{"compound": "orthorhombic Mo₂TaSi₆", "space_group": "C222", "method": "MACE-MPA-0 (machine-learned potential)", "lowest zone-centre optic mode frequency (negative when imaginary) [cm⁻¹]": 146.6}
{"compound": "L21 SnCo₂Sc", "method": "r2SCAN", "lowest zone-centre optic mode frequency (negative when imaginary) [cm⁻¹]": 184.2}
{"compound": "rhombohedral Al₂CO", "space_group": "R3̄m", "system": "biaxial ε_∥ = +0.75%, (101̄0) plane", "method": "PBEsol", "lowest zone-centre optic mode frequency (negative when imaginary) [cm⁻¹]": 145.3, "directionally averaged lattice thermal conductivity κ_L at room temperature [W/m·K]": 13.06, "lattice thermal conductivity perpendicular to the c axis at room temperature [W/m·K]": 13.80, "κ_ph ∥ c at room temperature [W/m·K]": 11.58, "mean phonon thermal conductivity κ_ph at room temperature, excluding phonon-isotope scattering [W/m·K]": 13.07}
{"compound": "cubic InCuPdHf", "space_group": "F4̄3m", "system": "(110) plane strained biaxially by +4.5%, remaining dimensions unchanged", "method": "SevenNet-l3i5 (machine-learned potential)", "lowest zone-centre optic mode frequency (negative when imaginary) [cm⁻¹]": 40.16}
{"compound": "rhombohedral KHBr₂", "space_group": "R3̄m", "system": "-3.6% uniaxial deformation along [11̄00]", "method": "r2SCAN", "lowest zone-centre optic mode frequency (negative when imaginary) [cm⁻¹]": 53.32}
{"compound": "tetragonal Lu₂Pd₂PBiO₂", "space_group": "P4mm", "system": "fixed La₂Pd₂PBiO₂ cell", "method": "PBEsol", "lowest zone-centre optic mode frequency (negative when imaginary) [cm⁻¹]": 26.08}
{"compound": "Mg2Sb2O7", "space_group": "C2/m", "method": "HSEsol", "lowest zone-centre optic mode frequency (negative when imaginary) [cm⁻¹]": 74.97}
{"compound": "CaScCu2Sn2", "space_group": "P-3m1", "method": "MACE-MPA-0 (machine-learned potential)", "lowest zone-centre optic mode frequency (negative when imaginary) [cm⁻¹]": 63.46}